Calculated properties

crystal  symmetry  method  remark  energy relative to the rocksalt structure [meV/atom]
zinc-blende MgSe  F-43m  PW91  doubtful: it includes the strain energy of another functional's geometry  -15.40